CdGa4Sb4Se (space group R3m) by HSE06 + spin-orbit coupling → thermoelectric power of the undoped crystal at 300 K -514 μV K⁻¹, thermoelectric power of the undoped crystal at 600 K -309 μV K⁻¹, thermoelectric power of the undoped crystal at 900 K -254 μV K⁻¹
Ni11Ge2Te4 (space group P4mm, no. 99) by r²SCAN+rVV10 → density of states at the Fermi level with spin-orbit coupling 0.51 per eV per atom
La2Pt4InSb3 (space group P-4m2) by HSE06 → calculated band gap including spin-orbit coupling 0.00 eV
LaAlO3/BiAlO3 heterostructure (substrate: LaAlO3(001)) by a dielectric-dependent hybrid + spin-orbit coupling → valence-band edge of LaAlO3 above that of BiAlO3 -0.998 eV, calculated Eg(LaAlO3) 5.680 eV, calculated Eg(BiAlO3) 2.917 eV
Yb2Ga (space group Pnma, no. 62) by r2SCAN → interband ε2 averaged over 800–2500 nm 30
Zn2SnSiAs4 (space group I-42m, no. 121), at 600 K by r2SCAN → 50% quantile of the κL-weighted phonon frequency distribution 44 cm^-1, 90% quantile of the κL-weighted phonon frequency distribution 99 cm^-1
AgHg2InTe2Se2 (space group Fmm2, no. 42) by HSE06 → calculated VBM–CBM gap 0.40 eV
CoRhAs2 (space group Pmn2_1, no. 31) by r2SCAN → ΔEf -0.32 eV per atom
YSc2Ru3 (space group P4/mmm, no. 123) by r2SCAN → unscreened intraband plasma energy 6.86 eV, smallest principal Drude plasma energy ħω_p 6.43 eV, lowest plasmon energy ħω_pl 11.25 eV, opaque-surface solar absorptance α_sol 39 %, visible transmittance T_vis at a film thickness of 10 nm 34 %, spectral width of the hyperbolic regime 0.00 eV
Lu5Y3O12 (space group I2_12_12_1, no. 24), at 600 K by r2SCAN → median phonon MFP for thermal transport 63 nm, thermal-conductivity-weighted median phonon group velocity 2.8 km/s, τ_median of heat-conducting phonons 19 ps
titanium monotelluride (space group Pnma, no. 62) by r2SCAN → Ti 3d PDOS at EF (states/eV/Ti atom) 0.96, Te 5s PDOS at EF (states/eV/Te atom) 0.004, Te 5p PDOS at EF (states/eV/Te atom) 0.086
(0 0 1)-oriented nickel(II) telluride surface (space group P4/nmm, no. 129) by RPBE → H adsorption energy (RPBE) 0.58 eV
Pb2MgSnS4 (space group P2/m, no. 10) by PBEsol → lowest zone-center optical phonon frequency (negative if imaginary) 43.31 cm^-1
InGeO3 (space group C2/c, no. 15) by r2SCAN → mean Bader basin volume V_Bader of In 17.5 Å³, mean Bader basin volume V_Bader of Ge 7.8 Å³, mean Bader basin volume V_Bader of O 14.6 Å³
Ni8ZnP2 (space group P-1, no. 2) by r2SCAN → R at λ = 450 nm 48 %, R at λ = 550 nm 53 %, R at λ = 633 nm 57 %, R at λ = 650 nm 58 %
amorphous Ti62Nb23La10Zr5 oxide by r²SCAN+rVV10 (remark: a learned potential made the glass; this method failed its lab check; its conductivities tend to be low) → κAF at 300 K 0.993 W/(m·K), coefficient of thermal diffusivity at 300 K 0.400 mm²/s